Calculations on the O(i) defect in orthorhombic CaSnO3 with r²SCAN with HSE06 band edges yield an ε(+2/+1) − Ev of 0.75 eV, an Ec − ε(+2/+1) of 3.44 eV, an ε(+1/0) − Ev of 1.19 eV, an Ec − ε(+1/0) of 3.00 eV, an ε(0/-2) − Ev of 3.34 eV and an Ec − ε(0/-2) of 0.85 eV.
With r²SCAN+rVV10 with HSE06 band edges, we obtain for the Ga(Ti) defect in RbTi2Br9 [P2/c] an ε(0/-1) − Ev of 0.99 eV and an Ec − ε(0/-1) of 1.70 eV.
With DD-RSH-CAM, we obtain for O vacancy in LaY7O12 [C2/c] (site 8f at 0.13 0.36 0.03) an ε(+2/+1) − Ev of 4.03 eV, an Ec − ε(+2/+1) of 2.89 eV, an ε(+1/0) − Ev of 5.12 eV, an Ec − ε(+1/0) of 1.80 eV, an ε(0/-1) − Ev of 6.14 eV and an Ec − ε(0/-1) of 0.79 eV.
With r²SCAN+rVV10 with HSE06 band edges, we obtain for the V(Bi) defect in BiPS4 [Ibca] (reduced coordinates (0, 0.25, 0.36), position 8e) (remark: further charges may be stable) an ε(+3/+1) − Ev of 0.50 eV, an Ec − ε(+3/+1) of 1.79 eV, an ε(+1/-3) − Ev of 1.12 eV and an Ec − ε(+1/-3) of 1.17 eV.
Calculations on Zn on Sn's site in Li2ZnSnSe4 [Pc] with r²SCAN with HSE06 band edges (remark: further charges may be stable) yield an ε(+2/0) − Ev of 0.31 eV, an Ec − ε(+2/0) of 2.26 eV, an ε(-1/-2) − Ev of 1.47 eV and an Ec − ε(-1/-2) of 1.10 eV.
With HSE06, we obtain for the W(Nb) defect in AgCu2NbSe4 [P-42m] an ε(+1/0) − Ev of 1.19 eV and an Ec − ε(+1/0) of 0.83 eV.
Calculations on the P(Si) defect in BaZn2Si2O7 [Cmcm] with HSE06 yield an ε(+1/-1) − Ev of 4.99 eV and an Ec − ε(+1/-1) of 0.27 eV.
Calculations on the Zr(Sc) defect in YSc3O6 [Ia-3] with r²SCAN with HSE06 band edges (remark: further charges may be stable) yield an ε(+1/-1) − Ev of 4.98 eV and an Ec − ε(+1/-1) of 0.43 eV.
With DD-RSH-CAM, we obtain for N on O's site in ZnInGaO4 [R3m] (site 3a at 0 0 0.1) an ε(+1/0) − Ev of 0.62 eV, an Ec − ε(+1/0) of 3.85 eV, an ε(0/-1) − Ev of 3.58 eV and an Ec − ε(0/-1) of 0.89 eV.
With PBE0, we obtain for Ti(In)-C(O) in cubic In2O3 (remark: C_O–Ti_In(+7) has rearranged away from the named sites; the host may rearrange around C_O–Ti_In(+7); C_O–Ti_In(+7) may not be converged; the host may rearrange around C_O–Ti_In(+5); C_O–Ti_In(+5) may not be converged) an ε(+7/+5) − Ev of 1.53 eV.
Calculations on the Te(Bi) defect in TlBiTe2 [R-3m] with r²SCAN+rVV10 with HSE06 band edges (remark: further charges may be stable) yield an ε(+1/-1) − Ev of 0.56 eV and an Ec − ε(+1/-1) of 0.10 eV.
With r²SCAN with HSE06 band edges, we obtain for the Nb(W) defect in double perovskite Ca3WO6 (remark: further charges may be stable) an ε(+1/-1) − Ev of 1.10 eV and an Ec − ε(+1/-1) of 3.57 eV.
Calculations on the V(S) defect in BaS3 [P-421m] (reduced coordinates (0.18, 0.68, 0.48), position 4e) with HSE06 (remark: further charges may be stable) yield an ε(+1/0) − Ev of 0.16 eV and an Ec − ε(+1/0) of 2.32 eV.
With DD-RSH-CAM, we obtain for Se vacancy in Cd4Te2SeS [I-42m] (remark: further charges may be stable) an ε(+2/0) − Ev of 1.29 eV and an Ec − ε(+2/0) of 0.47 eV.
Calculations on the V(O) defect in (H3O)LiSO4 [Pna21] (4a (0.01, 0.3, 0.47)) with DD-RSH-CAM (remark: further charges may be stable) yield an ε(+2/0) − Ev of 5.35 eV and an Ec − ε(+2/0) of 5.72 eV.
Calculations on the Zn(i) defect in sphalerite ZnTe with DD-RSH-CAM yield an ε(+2/+1) − Ev of 1.40 eV, an Ec − ε(+2/+1) of 1.41 eV, an ε(+1/0) − Ev of 1.67 eV and an Ec − ε(+1/0) of 1.13 eV.